Calculated properties

compound, symmetry, method, remark, result, experiment
amorphous Al45Si32Na23 oxide, -, r2SCAN+rVV10, a learned potential made the glass, mass density 2.574 g/cc; Young modulus 82.3 GPa; mean coordination of the cations 4.45; average distance between bonded atoms 1.920 Å; per-atom formation energy -2.99 eV atom⁻¹, -
KMg₄(PO₄)₃, Pnnm, DFT (r2SCAN), -, ρ 2.90 g/cc; E_compound − E_competing phases -10 meV/atom; cohesive energy (E_coh) 5.41 eV atom⁻¹, "density 2.898 g/cm³ (orthorhombic, X-ray density)"
LiMnTiO4, P3121, r2SCAN+U, -, ρ 3.89 g/cc; E_compound − E_competing phases 32 meV/atom, -
ordered MgZr₀.₅Hf₀.₅N₂, P2/m, DFT (r2SCAN), -, ρ 6.888 g/cc; mean nearest-neighbour (NN) spacing 2.220 Å; lattice parameter a 5.435 Å; unit-cell edge length b 3.192 Å; cell parameter along the c axis 5.530 Å; β angle of the conventional unit cell 109.8 deg, -
LaYScAlO6, P21, DFT (r2SCAN), -, ρ 5.62 g/cc; E_compound − E_competing phases 40 meV/atom; cohesive energy (E_coh) 6.98 eV atom⁻¹, -
LiMgTiWO₆, R3, r2SCAN+rVV10, -, ρ 5.85 g/cc; cohesive energy (E_coh) 6.14 eV atom⁻¹; DOS(E_F) 0.249 per eV per atom, -
"aluminum hafnium silicon lanthanum oxide glass (Hf/(Al+Hf+Si+La) = 0.26, Si/(Al+Hf+Si+La) = 0.12, La/(Al+Hf+Si+La) = 0.08)", -, r2SCAN+rVV10, a learned potential made the glass, mass density 5.26 g/cc, -
"Se-Te-In-Ag glass (30 at.% Te, 11 at.% In and 7 at.% Ag, balance Se)", -, r2SCAN+rVV10, a learned potential made the glass, mass density 5.54 g/cc, -